{"formula": "AlCuNi", "sg": "Cmcm, no. 63", "xc": "DFT (r2SCAN)", "remark": "metallic, and in good metals electrons carry most of the heat", "B/G ratio": 2.62, "compressional wave velocity [km s⁻¹]": 6.02, "transverse elastic wave velocity vt [km s⁻¹]": 3.03, "average elastic wave velocity vm [km s⁻¹]": 3.40, "ΘD [K]": 446, "minimum phonon thermal conductivity [W/(m·K)]": 1.3}
{"formula": "SrRhPdGa2", "sg": "P4/nmm", "xc": "DFT (r2SCAN)", "remark": "metallic, and in good metals electrons carry most of the heat", "B/G ratio": 5.25, "compressional wave velocity [km s⁻¹]": 4.05, "transverse elastic wave velocity vt [km s⁻¹]": 1.58, "average elastic wave velocity vm [km s⁻¹]": 1.79, "ΘD [K]": 198, "minimum phonon thermal conductivity [W/(m·K)]": 0.56}
{"formula": "Co3F14Na5", "sg": "P2_1/c, no. 14", "xc": "r²SCAN+U", "B/G ratio": 1.76, "compressional wave velocity [km s⁻¹]": 4.82, "transverse elastic wave velocity vt [km s⁻¹]": 2.74, "average elastic wave velocity vm [km s⁻¹]": 3.05, "ΘD [K]": 392, "minimum phonon thermal conductivity [W/(m·K)]": 1.1}
{"formula": "Ir2O6Sr", "sg": "P-31m, no. 162", "xc": "DFT (r2SCAN)", "B/G ratio": 2.57, "compressional wave velocity [km s⁻¹]": 4.63, "transverse elastic wave velocity vt [km s⁻¹]": 2.34, "average elastic wave velocity vm [km s⁻¹]": 2.63, "ΘD [K]": 324, "minimum phonon thermal conductivity [W/(m·K)]": 0.89}
{"formula": "BBa2ClN2", "sg": "I4_132, no. 214", "xc": "DFT (r2SCAN)", "B/G ratio": 3.35, "compressional wave velocity [km s⁻¹]": 4.03, "transverse elastic wave velocity vt [km s⁻¹]": 1.86, "average elastic wave velocity vm [km s⁻¹]": 2.10, "ΘD [K]": 222, "minimum phonon thermal conductivity [W/(m·K)]": 0.54}
{"formula": "AlCu3Ti2", "sg": "P6_3/mmc, no. 194", "xc": "DFT (r2SCAN)", "remark": "metallic, and in good metals electrons carry most of the heat", "B/G ratio": 1.89, "compressional wave velocity [km s⁻¹]": 6.19, "transverse elastic wave velocity vt [km s⁻¹]": 3.45, "average elastic wave velocity vm [km s⁻¹]": 3.84, "ΘD [K]": 476, "minimum phonon thermal conductivity [W/(m·K)]": 1.3}
{"formula": "Sr3Fe2TeO9", "sg": "P-3m1", "xc": "r²SCAN+U", "B/G ratio": 1.93, "compressional wave velocity [km s⁻¹]": 6.66, "transverse elastic wave velocity vt [km s⁻¹]": 3.69, "average elastic wave velocity vm [km s⁻¹]": 4.11, "ΘD [K]": 528, "minimum phonon thermal conductivity [W/(m·K)]": 1.5}
{"formula": "ordered CdTe0.2Se0.8", "sg": "P3m1, no. 156", "xc": "r²SCAN+rVV10", "B/G ratio": 3.72, "compressional wave velocity [km s⁻¹]": 3.50, "transverse elastic wave velocity vt [km s⁻¹]": 1.56, "average elastic wave velocity vm [km s⁻¹]": 1.76, "ΘD [K]": 169, "minimum phonon thermal conductivity [W/(m·K)]": 0.39}
{"formula": "HfSnZr", "sg": "P-62m, no. 189", "xc": "DFT (r2SCAN)", "remark": "metallic, and in good metals electrons carry most of the heat", "B/G ratio": 2.04, "compressional wave velocity [km s⁻¹]": 4.52, "transverse elastic wave velocity vt [km s⁻¹]": 2.46, "average elastic wave velocity vm [km s⁻¹]": 2.75, "ΘD [K]": 289, "minimum phonon thermal conductivity [W/(m·K)]": 0.66}
{"formula": "MnN3Zn2", "sg": "Cmc2_1, no. 36", "xc": "DFT (r2SCAN)", "B/G ratio": 2.38, "compressional wave velocity [km s⁻¹]": 6.92, "transverse elastic wave velocity vt [km s⁻¹]": 3.59, "average elastic wave velocity vm [km s⁻¹]": 4.02, "ΘD [K]": 535, "minimum phonon thermal conductivity [W/(m·K)]": 1.6}
{"formula": "Sc2Ir3Ga", "sg": "P-3m1", "xc": "DFT (r2SCAN)", "remark": "metallic, and in good metals electrons carry most of the heat", "B/G ratio": 2.03, "compressional wave velocity [km s⁻¹]": 5.02, "transverse elastic wave velocity vt [km s⁻¹]": 2.74, "average elastic wave velocity vm [km s⁻¹]": 3.05, "ΘD [K]": 365, "minimum phonon thermal conductivity [W/(m·K)]": 0.94}
{"formula": "BaCu2Se2", "sg": "I4/mmm, no. 139", "xc": "DFT (r2SCAN)", "B/G ratio": 2.76, "compressional wave velocity [km s⁻¹]": 3.74, "transverse elastic wave velocity vt [km s⁻¹]": 1.85, "average elastic wave velocity vm [km s⁻¹]": 2.08, "ΘD [K]": 222, "minimum phonon thermal conductivity [W/(m·K)]": 0.54}
{"formula": "BeKO9P3", "sg": "P2_12_12_1, no. 19", "xc": "DFT (r2SCAN)", "B/G ratio": 1.24, "compressional wave velocity [km s⁻¹]": 5.54, "transverse elastic wave velocity vt [km s⁻¹]": 3.46, "average elastic wave velocity vm [km s⁻¹]": 3.81, "ΘD [K]": 472, "minimum phonon thermal conductivity [W/(m·K)]": 1.2}
{"formula": "olivine-type S4Tm2Zn", "xc": "DFT (r2SCAN)", "B/G ratio": 2.25, "compressional wave velocity [km s⁻¹]": 4.67, "transverse elastic wave velocity vt [km s⁻¹]": 2.46, "average elastic wave velocity vm [km s⁻¹]": 2.75, "ΘD [K]": 288, "minimum phonon thermal conductivity [W/(m·K)]": 0.66}
{"formula": "Ba4Ca3", "sg": "I4/mmm", "xc": "DFT (r2SCAN)", "remark": "metallic, and in good metals electrons carry most of the heat", "B/G ratio": 1.55, "compressional wave velocity [km s⁻¹]": 2.78, "transverse elastic wave velocity vt [km s⁻¹]": 1.63, "average elastic wave velocity vm [km s⁻¹]": 1.81, "ΘD [K]": 140, "minimum phonon thermal conductivity [W/(m·K)]": 0.23}
{"formula": "CS2Ti6", "sg": "C2/m, no. 12", "xc": "DFT (r2SCAN)", "remark": "metallic, and in good metals electrons carry most of the heat", "B/G ratio": 1.79, "compressional wave velocity [km s⁻¹]": 7.58, "transverse elastic wave velocity vt [km s⁻¹]": 4.29, "average elastic wave velocity vm [km s⁻¹]": 4.77, "ΘD [K]": 592, "minimum phonon thermal conductivity [W/(m·K)]": 1.6}